Within r2SCAN meta-GGA, MgPd<sub>2</sub>Ga<sub>4</sub> [P4<sub>2</sub>/mnm] is found to have a shortest Pd–Ga bond length of 2.51 Å and a shortest Mg–Pd bond length of 2.83 Å. Within r2SCAN meta-GGA, Ti<sub>2</sub>IrCu [P4/mmm] is found to have a shortest Ti–Cu bond length of 2.67 Å and a shortest Ti–Ir bond length of 2.67 Å. Within r2SCAN+rVV10, C30H18CuN2O8Re2S10 [P-1] is found to have a shortest H–C bond length of 1.08 Å, a shortest N–C bond length of 1.33 Å, a shortest C–C distance of 1.34 Å, a shortest C–S bond length of 1.70 Å, a shortest Re–O bond length of 1.73 Å and a shortest N–Cu bond length of 1.86 Å. RbAu<sub>3</sub>Se<sub>2</sub> [P-3m1] was studied in r2SCAN+rVV10, where its shortest Au–Se bond length equals 2.46 Å and its shortest Rb–Se bond length equals 3.62 Å.